DFT results

HSE06+D3 predicts that SrHI [P4/nmm] has a unit cell volume of 161.5 Å³ and a number of formula units Z of 2.

DFT-HSE06 predicts that CdBe2Te3 [Cmc21] has a unit cell volume (Z = 4) of 621.4 Å³.

TPSS predicts that Mg2GeO4 [C2/m] has a unit cell volume (Z = 2) of 142.2 Å³.

DFT-PBEsol gives FrRb3Te2 [P-4m2] a unit cell volume (Z = 1) of 315.1 Å³.

rigid-ion Morse (force field) gives Zn6SiGe2O12 [P1] a unit cell volume (Z = 2) of 543.3 Å³.

DFT-PBE gives RuCoSi2 [P21] a unit cell volume (8 atoms) of 97.95 Å³.

PET-OMat-S+D3(BJ) (machine-learned potential) predicts that Ga2SSeTe [Pm] has a unit cell volume of 243.6 Å³ and a number of formula units Z of 2.

MACE-MPA-0 (machine-learned potential) predicts that KBaSc2O6 [P4/mmm] has a unit cell volume (Z = 1) of 149.9 Å³.

DFT-r2SCAN gives Ca2YAs2 [P-3m1] a unit cell volume of 158.6 Å³, a number of atoms in the cell of 5 and a volume per atom of 31.72 Å³.

DFT-r2SCAN predicts that MnRu3 [P63/mmc] has a unit cell volume (Z = 2) of 107.8 Å³.

r²SCAN+D3(BJ) predicts that Nb2TiSnS8 [P-1] has a unit cell volume (Z = 1) of 248.8 Å³.

PET-OMat-S (machine-learned potential) predicts that AlWCN [P3m1] has a unit cell volume of 47.75 Å³, a number of formula units Z of 1 and a volume per atom of 11.94 Å³.